Task: estimate the G0W0 from r²SCAN result for LiSn4S8 (space group R-3m).
Answer: G0W0 band narrowing at the Fermi level (r2SCAN starting point) -7 %, occupied band width W_occ (G0W0 starting from r²SCAN) 1.19 eV and quasiparticle residue ZF at the Fermi surface in G₀W₀ starting from r2SCAN 0.641